First-principles data

When Sr5Mn2N6 (space group C2/c) is calculated with DFT (r2SCAN), the volume of the unit cell is 884.0 Å³ and the number of atoms in the cell is 52.
When CsLu7S11 (space group Cmce) is calculated with DFT-PBE, the volume of the unit cell (152 atoms) is 3897 Å³.
We ran PET-MAD-S 1.6 (machine-learned potential) on wurtzite AlN (space group P63mc) and found that its volume of the unit cell (4 atoms) is 41.63 Å³.
When Al5In3P6As2 (space group C2) is calculated with DFT-PBE, the volume of the unit cell is 749.4 Å³, the number of formula units Z is 2 and the volume per atom is 23.42 Å³.
When Ni4CuAl3 (space group P4/mmm) is calculated with DFT (r2SCAN), the volume of the unit cell (8 atoms) is 92.00 Å³.
We ran DFT-PBEsol on Cu2ZnGeTe4 (space group Aem2) and found that its volume of the unit cell is 855.0 Å³ and its number of formula units Z is 4.
When Cd3Hg3Se5Te (space group P3m1) is calculated with MACE-MPA-0 (machine-learned potential), the volume of the unit cell (Z = 1) is 380.2 Å³.
We ran HISS+SOC on Pb3SnSeTe3 (space group P4/mmm) and found that its volume of the unit cell (Z = 1) is 257.6 Å³ and its volume per atom is 32.19 Å³.
We ran r2SCAN+D3(BJ) on SrMnAs (space group P4/nmm) (remark: not the ground state; doubtful: it relaxed to a cell whose proportions differ from the given one's by over 8%) and found that its volume of the unit cell (Z = 2) is 153.6 Å³.
We ran DFT (r2SCAN) on Cs3BiV2O8 (space group P-3m1) and found that its volume of the unit cell is 274.8 Å³ and its number of formula units Z is 1.
We ran DFT (r2SCAN) on Ga4Al2O9 (space group P-1) and found that its volume of the unit cell (Z = 2) is 301.8 Å³ and its volume per atom is 10.06 Å³.
We ran PET-MAD-S 1.6 (machine-learned potential) on PbGe (space group F-43m) and found that its volume of the unit cell is 258.2 Å³ and its number of formula units Z is 4.